Formula  Space group  Case  Functional  Remark  Result
Pb₃CdTe₄  R-3m  -2.4% biaxial strain in the (0001) plane  DFT (PBEsol)  -  energy relative to the unstrained cell 7.413 meV/atom; mean in-plane stress, positive in tension -1.596 GPa
InVF₃  C2/m  -  r2SCAN+SOC  -  magnetic anisotropy energy 0.014 meV per magnetic atom
Pd3Te4  Fd-3m  -  r2SCAN+rVV10  -  shear modulus 15.9 GPa; Young's modulus 44.9 GPa; Poisson ratio 0.41; density 7.86 g/cm³; hydrostatic bulk modulus 86.0 GPa; universal anisotropy index 0.05
BaMg₃CrO₄(PO₄)₂  P-3  -  hybrid DFT (HSE06)  -  calculated band gap with spin-orbit coupling 4.10 eV
Sr₂Co₃Ag₄  Fmmm  -  MS-B86bl  not the ground state  net moment 0.49 μB per atom
La₄NiIn  P2₁/m  -  DFT (r2SCAN)  -  quadrupole coupling size (In) 42.6 MHz; highest NQR line (In) 6.91 MHz
W₂N (ditungsten nitride)  P6₃/mmc  -  DFT (r2SCAN)  -  resistivity rise at 300 K 0.39 % per K; resistivity at 77 K 2.9 μΩ cm; resistivity of 8nm wire along best of three axes at 300 K 27 μΩ cm; current weighted mean free path at 300 K 4.2 nm; Drude lifetime at 300 K 7.1 fs; electronic thermal conductivity by Wiedemann Franz at 300 K 33 W/(m K)
glassy Si-Ba-Al-O-N (cation ratio Si:Ba:Al = 76:14:10, N/(N+O) = 0.16)  -  -  r2SCAN+rVV10  a learned potential made the glass  density 2.99 g/cm³
TeSe₂  P2₁  -  r2SCAN and r2SCAN+rVV10  signs depend on the cell's orientation  Pockels coefficient (r43) -4.01 pm/V; Pockels coefficient (r63) 1.14 pm/V
LiCuGa2Se2S2  C2  +2.4% biaxial strain in the (010) plane, other dimensions held  PET-OMat-S+D3(BJ) (machine-learned potential)  -  lowest optical phonon at the zone centre (negative if imaginary) 72.17 cm⁻¹
bilayer with MoSeTe on top of PtSeS  -  -  HSE06 with r2SCAN's spin-orbit shift  -  calculated lower sheet's gap 2.11 eV; calculated upper sheet's gap 1.59 eV
glassy GaO (atomic ratio Ga:O = 40:60)  -  sulfur substitutional on oxygen (S_O), mean over sites, Fermi level at the valence band's top, against orthorhombic S8 and O2 molecules  DFT (r2SCAN)  the same calculation in HSE06 failed its lab check; a learned potential made the glass; only 1 of 6 sites gave a value  formation energy (charge -1) 6.67 eV
Sr₂CaAu₄Ga₃  P-4m2  -  DFT (r2SCAN)  -  states at the Fermi level per eV per atom of its element (Sr 4d) 0.52; states at the Fermi level per eV per atom of its element (Ca 3d) 0.44; states at the Fermi level per eV per atom of its element (Au 5d) 0.094; states at the Fermi level per eV per atom of its element (Ga 4s) 0.055; states at the Fermi level per eV per atom of its element (Ga 4p) 0.71
CaCd(OH)2Cl2  P3m1  -  hybrid DFT (HSE06)  -  calculated least direct gap 4.97 eV; calculated band gap with spin-orbit coupling 4.90 eV
TlPb₈O₄Br₉  P4/n  -  r2SCAN+rVV10  -  energy above hull 0.0 meV/atom; cohesive energy 3.55 eV/atom; density 7.11 g/cm³; formation energy with spin-orbit coupling -1.081 eV/atom
Y2CuGe3  Fmmm  -  DFT (r2SCAN)  -  states at the Fermi level per eV per atom of its element (Y 4d) 0.53; states at the Fermi level per eV per atom of its element (Cu 3d) 0.067; states at the Fermi level per eV per atom of its element (Ge 4s) 0.013; states at the Fermi level per eV per atom of its element (Ge 4p) 0.10